DFT results

[DFT (PBEsol)] ε-TaN (P-62m, hexagonal), under 4 GPa pressure: lowest zone-center optical phonon frequency (negative if imaginary) = 149.6 1/cm
[DFT (r2SCAN)] ZrV5O3 (P31m, trigonal): lowest zone-center optical phonon frequency (negative if imaginary) = 49.60 1/cm
[DFT (r2SCAN)] HgSnF6 (R-3, rhombohedral): lowest zone-center optical phonon frequency (negative if imaginary) = 87.77 1/cm, ε_∞ (isotropic average) = 2.452, directionally averaged long-wavelength refractive index = 1.566
[PET-OMat-S (machine-learned potential)] ScPtNiSn (F-43m, cubic): lowest zone-center optical phonon frequency (negative if imaginary) = 35.51 1/cm
[rVV10] Sn3TeS2Se3 (P3m1, trigonal): lowest zone-center optical phonon frequency (negative if imaginary) = 18.04 1/cm
[DFT (PBEsol)] Ga5AlAs6 (C222, orthorhombic): lowest zone-center optical phonon frequency (negative if imaginary) = 71.36 1/cm
[DFT (PBEsol)] Zn6S5Se (C222, orthorhombic): lowest zone-center optical phonon frequency (negative if imaginary) = 76.28 1/cm, lattice thermal conductivity (κ_xx + κ_yy + κ_zz)/3 at 300 K = 21.66 W/(m K), average κ_L at 300 K (isotopically pure) = 23.14 W/(m K)
[DFT (PBEsol)] Lu3HfPd4 (Cm, monoclinic), -0.8% [001] uniaxial strain: lowest zone-center optical phonon frequency (negative if imaginary) = 24.85 1/cm
[DFT (r2SCAN)] ordered In0.5Ga0.125Al0.375P (P-4m2, tetragonal): lowest zone-center optical phonon frequency (negative if imaginary) = 47.00 1/cm, lattice thermal conductivity (κ_xx + κ_yy + κ_zz)/3 at 300 K = 33.13 W/(m K), in-plane (⊥ c) lattice thermal conductivity at 300 K = 39.15 W/(m K), κ_L along the c axis at 300 K = 21.08 W/(m K), average κ_L at 300 K (isotopically pure) = 33.34 W/(m K)
[DFT (r2SCAN)] anti-ThCr2Si2-type La2BiO2, +0.8% (001) biaxial strain: lowest zone-center optical phonon frequency (negative if imaginary) = 57.67 1/cm
[BEEF-vdW] α-Bi, +3% [1-100] uniaxial strain: lowest zone-center optical phonon frequency (negative if imaginary) = 60.51 1/cm
[DFT (PBEsol)] CaLa2SiN (P4/mmm, tetragonal): lowest zone-center optical phonon frequency (negative if imaginary) = 68.46 1/cm
[DFT (PBEsol)] ScSbTe3 (Pnma): lowest zone-center optical phonon frequency (negative if imaginary) = 21.66 1/cm
[DFT (PBEsol)] CaPbTi2O6 (Pmm2, orthorhombic): lowest zone-center optical phonon frequency (negative if imaginary) = 81.12 1/cm, ε_∞ (isotropic average) = 5.650, lattice thermal conductivity (κ_xx + κ_yy + κ_zz)/3 at 300 K = 3.246 W/(m K), average κ_L at 300 K (isotopically pure) = 3.253 W/(m K), directionally averaged long-wavelength refractive index = 2.377
[hybrid DFT (HSE06)] MgAu2SiSe4 (Pmn21, orthorhombic): lowest zone-center optical phonon frequency (negative if imaginary) = 23.27 1/cm
[DFT (r2SCAN)] ZrO2 (P42/nmc), -2% biaxial strain in the (100) plane: lowest zone-center optical phonon frequency (negative if imaginary) = 82.54 1/cm, lattice thermal conductivity (κ_xx + κ_yy + κ_zz)/3 at 300 K = 6.760 W/(m K), in-plane (⊥ c) lattice thermal conductivity at 300 K = 7.655 W/(m K), κ_L along the c axis at 300 K = 4.970 W/(m K), average κ_L at 300 K (isotopically pure) = 6.789 W/(m K) [experiment: unstrained ZrO2 (tetragonal (Y-TZP), P42/nmc): thermal conductivity 3 W/(m K) (ceramic, yttria-stabilised); unstrained ZrO2 (tetragonal, P42/nmc): thermal conductivity 3 W/(m K) (ceramic, yttria-stabilised (Y-TZP))]
[r2SCAN+D3(BJ)-ATM] LiNbO3-type ZnTiO3 (R3c, rhombohedral), -4.5% [0001] uniaxial strain: lowest zone-center optical phonon frequency (negative if imaginary) = 129.6 1/cm, ε_∞ (isotropic average) = 5.698, directionally averaged long-wavelength refractive index = 2.387, optical anisotropy Δn (n_e − n_o) = -0.175
[DFT (r2SCAN)] SrBa3S4 (R-3m), on the lattice of SrPb3S4: lowest zone-center optical phonon frequency (negative if imaginary) = 73.95 1/cm, ε_∞ (isotropic average) = 4.811, directionally averaged long-wavelength refractive index = 2.193, optical anisotropy Δn (n_e − n_o) = 0.005
[hybrid DFT (HSE06)] ordered Hg0.5Zn0.5Te (I-42d, tetragonal): lowest zone-center optical phonon frequency (negative if imaginary) = 30.71 1/cm
[DFT (PBEsol)] RuIn3 (P42/mnm), +1.6% uniaxial strain along [110]: lowest zone-center optical phonon frequency (negative if imaginary) = 49.15 1/cm
[DFT (r2SCAN)] zinc-blende BeSe (F-43m, cubic), -1.5% (001) biaxial strain: lowest zone-center optical phonon frequency (negative if imaginary) = 504.8 1/cm, lattice thermal conductivity (κ_xx + κ_yy + κ_zz)/3 at 300 K = 111.5 W/(m K), in-plane (⊥ c) lattice thermal conductivity at 300 K = 110.7 W/(m K), κ_L along the c axis at 300 K = 113.0 W/(m K), average κ_L at 300 K (isotopically pure) = 280.1 W/(m K)
[HSEsol] Fe2Ga3 (P-3m1, trigonal): lowest zone-center optical phonon frequency (negative if imaginary) = 72.71 1/cm
[hybrid DFT (HSE06)] Y2AuZn (P4/mmm, tetragonal): lowest zone-center optical phonon frequency (negative if imaginary) = 73.19 1/cm
[DFT (PBEsol)] KMgPCl6 (P312, trigonal), +2.4% (10-10) biaxial strain: lowest zone-center optical phonon frequency (negative if imaginary) = 53.99 1/cm, ε_∞ (isotropic average) = 3.192, directionally averaged long-wavelength refractive index = 1.787